BiIn8As7 (space group F-43m), (1 1 0) face by r2SCAN+rVV10 => surface energy per unit area 0.6 J m⁻²
Cd2OS (space group Cm) by r2SCAN => cV(298 K) 0.327 J g⁻¹ K⁻¹
In2CuSbO6 (space group R3) by r2SCAN => DOS(EF) 0.13 per eV per atom
Al2Se3 (space group P3m1) by r2SCAN+rVV10 => cV(298 K) 0.389 J g⁻¹ K⁻¹
orthorhombic La3TaO7(100)/orthorhombic Ag2O3(010) stack by r2SCAN+rVV10 with HSE06 band edges => Ev(La3TaO7) - Ev(Ag2O3) 0.490 eV, Ec(La3TaO7) - Ec(Ag2O3) 3.72 eV
PuSr2NaO6 (space group P2_1/c) by r2SCAN+U => mean Bader charge on sodium atoms 0.88 e, mean Bader charge on strontium atoms 1.64 e, mean Bader charge on plutonium atoms 2.69 e, mean Bader charge on oxygen atoms -1.14 e
VHf2Se6 (space group R-3) by HSE12s => calculated E_gap 0.0 eV
Y8PtZn2 (space group C2/m) by r2SCAN => cohesive energy including spin-orbit coupling 4.06 eV/atom
Y2Ge5 (space group Pmmn), (1 1 3) face by r2SCAN => surface energy per unit area 0.9 J m⁻²
Pb2SiO4 (space group Pnma) by PBEsol => heat of formation -1.9 eV/atom [measured: Pb2SiO4 (phase not stated): formation enthalpy -1363.1 kJ/mol (298 K)]
Hf3Pb on amorphous Al2O3 by r2SCAN with HSE06 band edges (remark: a learned potential made the glass; doubtful) => Schottky barrier height for holes 4.528 eV
ThCr2Si2-type LaCo2P2 (space group I4/mmm) by r2SCAN => plasma frequency ωp 3.71 eV, √⟨v_F²⟩ 4.19 ×10⁵ m/s, ρ·λ 15.8 ×10⁻¹⁶ Ω m², smallest principal plasma frequency 2.56 eV, largest intraband plasma frequency 4.16 eV, ρλ along the most favorable axis 12.9 ×10⁻¹⁶ Ω m²
TlRb2CsBr4 (space group P2/m) by r2SCAN+rVV10 => bulk modulus divided by modulus of rigidity 2.47, longitudinal speed of sound 2.46 km s⁻¹, shear sound velocity 1.26 km s⁻¹, mean sound velocity vm 1.41 km s⁻¹, TD 122 K, lower limit of lattice thermal conductivity 0.23 W m⁻¹ K⁻¹
Zr3LaF15 (space group R3m) by r2SCAN => refractive index for light polarized perpendicular to the c axis 1.563, refractive index nc (E ∥ c) 1.564
Ni(001) bonded to CaO(001) by r2SCAN+rVV10 => interfacial separation 2.35 Å
SnGaNa (space group P6_3/mmc) by LDA => volume 26 A^3/atom
InP4N7 (space group Pmn2_1) by r2SCAN => ΔE_hull 61 meV atom⁻¹, cohesive energy 4.54 eV/atom, theoretical density 3.93 g/cm³
SnLa2SrO6 (space group R3), under 4 GPa pressure by r2SCAN => ε(0) 19
CoB (space group Pnma) by PBEsol => DOS near EF (about ±0.2 eV) 0.194 states/eV per atom
Al12RhCu (space group R-3) by MACE-MPA-0 (machine-learned potential) => volume 16 A^3/atom
BaSb2B2O7 (space group R32), conduction electrons by r2SCAN with spin–orbit coupling => Seebeck coefficient α for a doping density of 1e+18/cm³ at 600 K -652 μV/K, Seebeck coefficient α for a doping density of 1e+19/cm³ at 600 K -454 μV/K, Seebeck coefficient α for a doping density of 1e+20/cm³ at 600 K -256 μV/K, Seebeck coefficient α for a doping density of 1e+21/cm³ at 600 K -74 μV/K
Bi2Sc3Se (space group C2/m) by r2SCAN+rVV10 => average Bader volume per Sc atom 12.4 Å3, average Bader volume per Bi atom 39.0 Å3, average Bader volume per Se atom 31.8 Å3
CaNiSn (space group C2/m) by r2SCAN => average Bader volume per Ca atom 14.9 Å3, average Bader volume per Ni atom 19.7 Å3, average Bader volume per Sn atom 32.0 Å3
YSeF (space group P2_1/m), interstitial Y, in the growth limit that most favours this defect by r2SCAN with HSE06 band edges => defect formation energy at the valence band maximum (q = +3) -1.93 eV, defect formation energy at the valence band maximum (q = +2) -0.62 eV, defect formation energy at the valence band maximum (q = +1) 1.46 eV, defect formation energy at the valence band maximum (q = 0) 4.05 eV, defect formation energy at the valence band maximum (q = -1) 7.06 eV, defect formation energy at the valence band maximum (q = -2) 10.11 eV